Calculated properties

Crystal, Symmetry, Functional, Result
Mn2TaTe3, P21/m, r²SCAN+rVV10, hull distance 137 meV per atom; energy of cohesion 4.16 eV atom⁻¹; electronic DOS g(EF) 0.27 per eV per atom; band-structure Sommerfeld coefficient γ_band 3.84 mJ/(mol K²); mass density 7.33 g/cm^3; E_form (SOC) -0.362 eV atom⁻¹
In3PdCa, No. 107, r²SCAN, hull distance 81 meV per atom; energy of cohesion 3.21 eV atom⁻¹; electronic DOS g(EF) 0.45 per eV per atom; band-structure Sommerfeld coefficient γ_band 5.35 mJ/(mol K²); mass density 6.65 g/cm^3
TiNiAgS3, No. 11, r²SCAN, hull distance 84 meV per atom; energy of cohesion 4.34 eV atom⁻¹; electronic DOS g(EF) 0.45 per eV per atom; band-structure Sommerfeld coefficient γ_band 6.30 mJ/(mol K²); mass density 4.79 g/cm^3
W2Sc, No. 194, r²SCAN, hull distance 102 meV per atom; energy of cohesion 6.55 eV atom⁻¹; electronic DOS g(EF) 1.12 per eV per atom; band-structure Sommerfeld coefficient γ_band 7.92 mJ/(mol K²); mass density 12.41 g/cm^3; E_form (SOC) 0.115 eV atom⁻¹
GaPtRuNb, No. 119, r²SCAN, hull distance 89 meV per atom; energy of cohesion 5.89 eV atom⁻¹; electronic DOS g(EF) 0.17 per eV per atom; band-structure Sommerfeld coefficient γ_band 1.64 mJ/(mol K²); mass density 12.62 g/cm^3; E_form (SOC) -0.569 eV atom⁻¹
CeNaK2F8, No. 119, r²SCAN, hull distance 78 meV per atom; energy of cohesion 4.31 eV atom⁻¹; electronic DOS g(EF) 0.54 per eV per atom; band-structure Sommerfeld coefficient γ_band 15.2 mJ/(mol K²); mass density 3.36 g/cm^3
NiFe5V6, No. 71, r²SCAN, hull distance 85 meV per atom; energy of cohesion 4.72 eV atom⁻¹; electronic DOS g(EF) 0.93 per eV per atom; band-structure Sommerfeld coefficient γ_band 26.4 mJ/(mol K²); mass density 7.06 g/cm^3
AlZr2Hf3, No. 65, r²SCAN, hull distance 69 meV per atom; energy of cohesion 5.81 eV atom⁻¹; electronic DOS g(EF) 0.94 per eV per atom; band-structure Sommerfeld coefficient γ_band 13.32 mJ/(mol K²); mass density 9.65 g/cm^3; E_form (SOC) -0.137 eV atom⁻¹